DFT results

formula	symmetry	functional	result
ytterbium(III) bromide	C2/m	r²SCAN+rVV10 shifted to the HSE06 gap	long-wavelength refractive index 1.98; high-frequency relative permittivity 3.91; 589 nm refractive index 2.21; optical birefringence (λ → ∞) 0.011; birefringence (λ = 589 nm) 0.036; direct optical absorption onset E_onset at 1 μm⁻¹ 2.52 eV
Cr(OH)3	R-3	r²SCAN+U shifted to the HSE06 gap	long-wavelength refractive index 1.82; high-frequency relative permittivity 3.32; 589 nm refractive index 1.85; optical birefringence (λ → ∞) 0.000; birefringence (λ = 589 nm) 0.000; Abbe no. 39
Tl2BiAuBr6	P1	r²SCAN shifted to the HSE06 gap + SOC	long-wavelength refractive index 2.30; high-frequency relative permittivity 5.30; 589 nm refractive index 2.49; optical birefringence (λ → ∞) 0.130; birefringence (λ = 589 nm) 0.157; Abbe no. 7.5
Ca2CoSbO6	P21/m	r²SCAN+U shifted to the HSE06 gap	long-wavelength refractive index 2.09; high-frequency relative permittivity 4.37; 589 nm refractive index 2.20; optical birefringence (λ → ∞) 0.239; birefringence (λ = 589 nm) 0.351; Abbe no. 11
InV6Se8	P-1	r²SCAN shifted to the HSE06 gap	long-wavelength refractive index 3.57; high-frequency relative permittivity 12.7; 589 nm refractive index 3.76; optical birefringence (λ → ∞) 0.313; birefringence (λ = 589 nm) 0.555; direct optical absorption onset E_onset at 1 μm⁻¹ 1.00 eV
olivine-type LiScSiO4	-	r²SCAN shifted to the HSE06 gap	long-wavelength refractive index 1.74; high-frequency relative permittivity 3.03; 589 nm refractive index 1.76; optical birefringence (λ → ∞) 0.033; birefringence (λ = 589 nm) 0.036; Abbe no. 56
C16H12N6Pd	P21/c	r²SCAN+rVV10 shifted to the HSE06 gap	long-wavelength refractive index 1.94; high-frequency relative permittivity 3.77; 589 nm refractive index 2.03; optical birefringence (λ → ∞) 0.447; birefringence (λ = 589 nm) 0.532; Abbe no. 13
KLiFeCl5	C2/c	r²SCAN+U+rVV10 shifted to the HSE06 gap	long-wavelength refractive index 1.75; high-frequency relative permittivity 3.05; 589 nm refractive index 1.82; optical birefringence (λ → ∞) 0.044; birefringence (λ = 589 nm) 0.068; Abbe no. 9.9
BaSrNbWO6	F-43m	r²SCAN+U shifted to the HSE06 gap	long-wavelength refractive index 2.86; high-frequency relative permittivity 8.19; 589 nm refractive index 1.18; direct optical absorption onset E_onset at 1 μm⁻¹ 1.51 eV; calculated blueshift of the absorption onset from the bandgap 1.27 eV; direct optical absorption onset E_onset at 10 μm⁻¹ 1.59 eV
CrOF	P21/c	r²SCAN+U shifted to the HSE06 gap	long-wavelength refractive index 1.95; high-frequency relative permittivity 3.81; 589 nm refractive index 2.00; optical birefringence (λ → ∞) 0.039; birefringence (λ = 589 nm) 0.039; Abbe no. 28
Ca5TiSn4(BO3)10	P-1	r²SCAN shifted to the HSE06 gap	long-wavelength refractive index 1.75; high-frequency relative permittivity 3.06; 589 nm refractive index 1.77; optical birefringence (λ → ∞) 0.086; birefringence (λ = 589 nm) 0.091; Abbe no. 49
Cs2CaF4	I4/mmm	r²SCAN shifted to the HSE06 gap	long-wavelength refractive index 1.50; high-frequency relative permittivity 2.25; 589 nm refractive index 1.51; optical birefringence (λ → ∞) 0.003; birefringence (λ = 589 nm) 0.003; Abbe no. 84